{"compound": "CoNi2Fe", "space_group": "P4/mmm", "method": "PBE", "net moment [μB/formula unit]": 5.63}